Q: What does r2SCAN+rVV10 give for KTlPbS₂ in #12?
A: The convex hull distance ΔE_hull is 94 meV atom⁻¹, the cohesive energy Ec is 3.23 eV per atom, the ρ is 5.54 g/cm3 and the E_form (SOC) is -0.673 eV per atom.

Q: What does DFT (r2SCAN) give for AgPdGaF₆ in #102?
A: The convex hull distance ΔE_hull is 54 meV atom⁻¹, the cohesive energy Ec is 3.66 eV per atom and the ρ is 5.34 g/cm3.

Q: What does r2SCAN+rVV10 give for Nb₃SeBr₄Cl₃ in #156?
A: The convex hull distance ΔE_hull is 0.0 meV atom⁻¹, the cohesive energy Ec is 4.35 eV per atom and the ρ is 4.81 g/cm3.

Q: What does r2SCAN+rVV10 give for C₅H₇ClNO₄PZn in #14?
A: The convex hull distance ΔE_hull is 125 meV atom⁻¹, the cohesive energy Ec is 4.70 eV per atom and the ρ is 2.15 g/cm3.